Computed values

Within DFT (r2SCAN), Al₂Ge₂O₇ [C2/m, no. 12] is found to have a mean distance between the aluminum site and the 6 closest atoms of 1.959 Å.